First-principles data

Stillinger-Weber (force field) gives ordered Hg0.5Zn0.5Se (P3m1) a cell volume of 101.1 Å³ and a number of atoms in the cell of 4. vdW-DF3-opt2 gives Mg4IrCu (I422) a cell volume (12 atoms) of 215.8 Å³. r2SCAN gives Co2NiGa3 (P4/mmm) a cell volume (Z = 1) of 70.80 Å³. OFR2 gives Ta2CO (P-3m1) a cell volume (Z = 2) of 89.95 Å³. HSE06 gives AuPd3Zr4 (Pm) a cell volume (8 atoms) of 154.1 Å³ and a volume per atom of 19.26 Å³. r2SCAN predicts that PtRh2O4 (Pmmn) has a cell volume (Z = 2) of 162.4 Å³ and a volume per atom of 11.60 Å³. r²SCAN+rVV10 gives Ca9H18TeO17 (Cm) a cell volume (Z = 2) of 1062 Å³. EAM (force field) predicts that Co3PdNi2 (P-6m2) has a cell volume of 70.98 Å³, a number of atoms in the cell of 6 and a volume per atom of 11.83 Å³. LDA gives GaAs (gallium monoarsenide) a cell volume of 176.7 Å³, a number of formula units Z of 4 and a volume per atom of 22.09 Å³. revTPSS predicts that Ni31Si12 (P321) has a cell volume of 453.2 Å³ and a number of atoms in the cell of 43. r²SCAN+rVV10 predicts that SnAlO2 (I4/mmm) has a cell volume of 287.0 Å³, a number of atoms in the cell of 16 and a volume per atom of 17.94 Å³. r2SCAN predicts that MoFe2Ni5 (I4/mmm) (remark: doubtful) has a cell volume (16 atoms) of 183.1 Å³. MACE-MPA-0 (machine-learned potential) gives SnGeSi2O8 (C2) a cell volume (24 atoms) of 402.1 Å³ and a volume per atom of 16.76 Å³. rigid-ion Morse (force field) gives BaTi2O5 (BT2) (Pnma) a cell volume of 441.9 Å³ and a number of formula units Z of 4. LDA predicts that InLi3O2 (Cmme) (remark: doubtful: it relaxed to a cell whose proportions differ from the given one's by over 8%) has a cell volume of 320.6 Å³, a number of formula units Z of 4 and a volume per atom of 13.36 Å³. PBEsol gives ordered Hf0.5Zr0.5O2 (Pc) a cell volume (12 atoms) of 133.2 Å³. SCAN gives CsAlS2 (C2/c) a cell volume (16 atoms) of 492.7 Å³. r2SCAN predicts that MoMnCl6 (C2) has a cell volume of 408.3 Å³, a number of formula units Z of 2 and a volume per atom of 25.52 Å³. PET-OMat-S (machine-learned potential) predicts that Na2Be2PAs (P-6m2) has a cell volume of 109.1 Å³ and a number of formula units Z of 1. r2SCAN gives Ir3Ru13 (P4/mmm) a cell volume (16 atoms) of 228.6 Å³. PBEsol predicts that Al4Ir2Rh (R-3m) has a cell volume (hexagonal axes) of 308.5 Å³ and a number of atoms in the cell of 21. HSE06 predicts that W3Ce2O12 (C2/c) has a cell volume of 1023 Å³ and a number of atoms in the cell of 68. PET-OMat-S (machine-learned potential) predicts that NiAs-type IrSn (P63/mmc) has a cell volume of 79.64 Å³ and a number of atoms in the cell of 4. PET-OMAD-S (machine-learned potential) predicts that SiSn (R3m) has a cell volume (hexagonal axes) of 1452 Å³, a number of formula units Z of 27 and a volume per atom of 26.90 Å³.